DFT results

Crystal & Space group & System & Method & Remark & Result \\
\hline
AlTlSiO4 & No. 62 & Tl-site Eu (Eu(Tl)) & r2SCAN with HSE06 band edges & further charges may be stable & emission width at 300 K (electron capture at charge +2) 0.56 eV \\
La5O2NS4 & No. 12 & N-site C (C(N)) & r2SCAN with HSE06 band edges & further charges may be stable & emission width at 300 K (hole capture at charge -1) 0.42 eV \\
BaAg2O2 & I41/amd & N on O's site & r2SCAN with HSE06 band edges & - & emission width at 300 K (hole capture at charge -1) 0.39 eV \\
Sc2KF7 & No. 65 & Sc self-interstitial (Sc(i)) & r2SCAN with HSE06 band edges & further charges may be stable & emission width at 300 K (hole capture at charge +2) 0.77 eV \\
TiSr6O8 & No. 225 & O-site N (N(O)), 24e Wyckoff site, (x, y, z) = (0.2, 0, 0) & r2SCAN with HSE06 band edges & further charges may be stable & emission width at 300 K (electron capture at charge 0) 0.70 eV \\
akimotoite (magnesium metasilicate) & No. 148 & Si-site P (P(Si)) & r2SCAN with HSE06 band edges & - & emission width at 300 K (hole capture at charge -1) 0.93 eV \\
SnTiO4 & No. 8 & O-site N (N(O)), 2a (0.79, 0, 0.45) & r2SCAN with HSE06 band edges & - & emission width at 300 K (electron capture at charge 0) 0.69 eV \\
CdP2 & Pna21 & O on P's site, site 4a at 0.01 0.73 0.15 & r2SCAN with HSE06 band edges & - & emission width at 300 K (electron capture at charge 0) 0.34 eV \\
CaAl2Si2-type BaMg2As2 & P-3m1 & Mg vacancy & r2SCAN+rVV10 with HSE06 band edges & - & emission width at 300 K (electron capture at charge -1) 0.29 eV \\
NaErS2 & R-3m & Fe on Er's site & r2SCAN with HSE06 band edges & - & emission width at 300 K (hole capture at charge -1) 0.38 eV \\
Mg2SiO4 & Cmc21 & P on Si's site & r2SCAN with HSE06 band edges & - & emission width at 300 K (hole capture at charge -1) 0.91 eV \\
Bi2Mg2Ba & No. 164 & Bi-site O (O(Bi)) & r2SCAN+rVV10 with HSE06 band edges & - & emission width at 300 K (electron capture at charge +1) 0.24 eV \\
orthorhombic silicon phosphide & - & P-site C (C(P)), 4a (0, 0.11, 0.35) & r2SCAN+rVV10 with HSE06 band edges & - & emission width at 300 K (electron capture at charge 0) 0.22 eV \\
monoclinic strontium orthosilicate & - & O self-interstitial (O(i)) & r2SCAN with HSE06 band edges & further charges may be stable & emission width at 300 K (electron capture at charge -1) 0.97 eV \\
2H-molybdenum diselenide & - & Se-site F (F(Se)) & DD-RSH-CAM & - & emission width at 300 K (electron capture at charge +1) 0.31 eV \\
BiPS4 & Ibca & interstitial S & r2SCAN+rVV10 with HSE06 band edges & - & emission width at 300 K (electron capture at charge +1) 0.37 eV \\
gallium fluoride & No. 167 & Ga-site Sn (Sn(Ga)) & r2SCAN with HSE06 band edges & - & emission width at 300 K (hole capture at charge 0) 0.89 eV \\
GaSe & P-6m2 & Cl on Se's site, site 2g at 0 0 0.35 & r2SCAN+rVV10 with HSE06 band edges & - & emission width at 300 K (hole capture at charge 0) 0.44 eV \\
β-lithium phosphate & No. 31 & Li-site Zn (Zn(Li)), 4b site (0.25, 0.33, 0.5) & r2SCAN with HSE06 band edges & further charges may be stable & emission width at 300 K (hole capture at charge -1) 0.82 eV \\
Al4C2SeS & No. 82 & C-on-S antisite defect (C(S)) & r2SCAN with HSE06 band edges & - & emission width at 300 K (hole capture at charge -2) 0.38 eV \\
Y2Mo3O12 & P-421m & O vacancy, site 8f at 0.04 0.81 0.1 & r2SCAN with HSE06 band edges & further charges may be stable & emission width at 300 K (hole capture at charge +1) 0.73 eV \\
tribarium silicate & No. 140 & Si-site vacancy (V(Si)) & r2SCAN with HSE06 band edges & further charges may be stable & emission width at 300 K (electron capture at charge -3) 0.56 eV \\
Lu6WO12 & R-3 & F on O's site, site 18f at 0.03 0.22 0.4 & r2SCAN with HSE06 band edges & - & emission width at 300 K (hole capture at charge 0) 0.65 eV \\
V3LaO9 & No. 11 & vanadium-site Mo (Mo(V)), Wyckoff 4f, x = 0.44, y = 0.57, z = 0.3 & r2SCAN with HSE06 band edges & - & emission width at 300 K (hole capture at charge 0) 0.53 eV \\
Zn2YLaAs2O2 & No. 99 & Y-site Zr (Zr(Y)) & r2SCAN with HSE06 band edges & - & emission width at 300 K (hole capture at charge 0) 0.36 eV \\
InBi3O6 & No. 148 & Bi self-interstitial (Bi(i)) & r2SCAN with HSE06 band edges & further charges may be stable & emission width at 300 K (hole capture at charge +1) 0.53 eV \\
rhombohedral BiI3 & R-3 & Se on I's site & r2SCAN+rVV10 with HSE06 band edges & - & emission width at 300 K (electron capture at charge 0) 0.42 eV \\
PZT 75/25 & No. 1 & Pb-on-Zr antisite defect (Pb(Zr)), 1a (0.64, 0.69, 0.88) & r2SCAN with HSE06 band edges & - & emission width at 300 K (electron capture at charge -1) 0.66 eV \\
ZnAl2S4 & Fd-3m & S on Zn's site & r2SCAN with HSE06 band edges & - & emission width at 300 K (hole capture at charge -1) 0.55 eV \\
AlInMgTe4 & No. 82 & Mg-on-In antisite defect (Mg(In)) & r2SCAN+rVV10 with HSE06 band edges & further charges may be stable & emission width at 300 K (electron capture at charge 0) 0.37 eV \\
KNaLaNbO5 & P4/nmm & O vacancy, site 8j at 0.02 0.02 0.68 & r2SCAN with HSE06 band edges & further charges may be stable & emission width at 300 K (hole capture at charge +1) 0.74 eV \\
beta-barium orthotitanate & - & O-site N (N(O)), 4e Wyckoff site, (x, y, z) = (0.28, 0.01, 0.57) & r2SCAN with HSE06 band edges & further charges may be stable & emission width at 300 K (electron capture at charge 0) 0.64 eV \\